Simulation summary

According to r2SCAN+rVV10, LaY3Se6 (P2_1/m, No. 11) has a splitting of the top two valence bands of 0.38 eV. According to r2SCAN, Ca2HoSbO6 (R3) has a splitting of the top two valence bands of 0.03 eV. According to r2SCAN, CsZnPO4 (Pnma, No. 62) has a splitting of the top two valence bands of 0.00 eV. At the r2SCAN level, Rb2BeH4 (Pnma, No. 62) shows a splitting of the top two valence bands of 0.00 eV.